Simulation summary

Sr3CaTi4O12 (C2) by DFT (r2SCAN) → magnetic moment per formula unit 0.00 μB
Rh₂Pd₄Pt₅ (No. 12) by DFT (r2SCAN) → magnetic moment 6.03 μB per formula unit
Ge₂Te₃ (No. 148) by r2SCAN+D4 → total magnetic moment 0.00 μB per formula unit
SnV₄O₁₂ (No. 15) by DFT-PBEsol → net magnetic moment per f.u. 0.00 μ_B